Crystal  Symmetry  Method  Remark  Result
LaYAl2O6  R32  PBEsol  -  cell volume (hexagonal axes) 315.9 Å³; number of atoms in the cell 30
NaSnP  R3m  r²SCAN  -  cell volume (hexagonal axes, 9 atoms) 233.2 Å³
Ca15AgO16  C2/m  r2SCAN0  -  cell volume (Z = 2) 867.8 Å³
Zr23Sn8RuO64  P-42m  r²SCAN  -  cell volume 1073 Å³; number of formula units Z 1
Cs3TmBi2S6  C2/m  r2SCAN+rVV10  -  cell volume 703.7 Å³; number of formula units Z 2
Pd7Au5  C2/m  r²SCAN  -  cell volume (Z = 2) 384.5 Å³
calcite-type scandium borate  -  PET-MAD-S 1.6 (machine-learned potential)  -  cell volume (hexagonal axes, Z = 6) 300.7 Å³
Pd3Te4  C2/m  r²SCAN  -  cell volume 330.8 Å³; number of atoms in the cell 14; volume per atom 23.63 Å³
YInN2  R-3m  LDA  -  cell volume (hexagonal axes, Z = 3) 156.4 Å³
W2Zr2S5Se3  P3m1  GFN1-xTB (tight binding)  doubtful: it relaxed to a cell whose proportions differ from the given one's by over 8%  cell volume 235.5 Å³; number of formula units Z 1
TiCr2AlC2  P63/mmc  r²SCAN  -  cell volume (12 atoms) 133.6 Å³; volume per atom 11.13 Å³
InAl3N4  Pm  PBEsol  -  cell volume (8 atoms) 92.81 Å³
HfO2  Pbcn  PET-OMat-S (machine-learned potential)  -  cell volume (12 atoms) 149.0 Å³
CsCl-type SnSb  Pm-3m  PBEsol  -  cell volume 52.05 Å³; number of atoms in the cell 2
InGa3AlSb5  R3m  r²SCAN  -  cell volume (hexagonal axes) 906.6 Å³; number of atoms in the cell 30
luzonite-type Ga3InN4  -  GFN1-xTB (tight binding)  -  cell volume 110.5 Å³; number of atoms in the cell 8; volume per atom 13.81 Å³
Au8Ba2Bi3Sb  Pm  PBEsol  -  cell volume 341.7 Å³; number of formula units Z 1
Pm6O8(O2)  C2/m  r²SCAN  -  cell volume (32 atoms) 479.7 Å³; volume per atom 14.99 Å³
BaPd3Bi2  C2/m  r²SCAN  -  cell volume 872.3 Å³; number of formula units Z 6; volume per atom 24.23 Å³
TiCd2  P6/mmm  LDA  -  cell volume (Z = 1) 54.08 Å³; volume per atom 18.03 Å³
Ti4SnSb  I4mm  r²SCAN  -  cell volume 228.5 Å³; number of formula units Z 2; volume per atom 19.04 Å³
Na2Mg2SbAs  Pmma  PET-MAD-S 1.6 (machine-learned potential)  -  cell volume 300.0 Å³; number of formula units Z 2
LiAgIn2Se4  I-4  PBE+D3  -  cell volume 430.0 Å³; number of atoms in the cell 16
CuHg2BSe4  C2  PET-MAD-S 1.6+D3(BJ) (machine-learned potential)  -  cell volume 353.5 Å³; number of formula units Z 2